- V6MnGe in Pm-3: r2SCAN volume 13.1 Å³/atom
- MnPd3Au2 in Cmmm: r2SCAN field gradient Vzz (Mn) 0.53 ×10²¹ V/m², field gradient's asymmetry (Mn) 0.27, quadrupole coupling size (Mn) 4.26 MHz, highest NQR line (Mn) 1.26 MHz
- Ca2AlRhO6 in P21/c: r2SCAN calculated band gap 0.00 eV
- Fe2Ni8Sn in C2/m: r2SCAN site moments (Fe) 3.11 μB